formula; symmetry; case; theory; remark; Franck-Condon shift dFC for capture of an electron by a center of charge +2 [eV]; mean energy of the phonons coupled to electron capture by a center of charge +2 [meV]; lower limit of the Huang-Rhys parameter for electron capture at q = +2
AgPbAsS3; P21/c; S vacancy, site 4e at 0.28 0.05 0.16; r²SCAN with HSE06 band edges; further charges may be stable; 0.49; 17; 28.1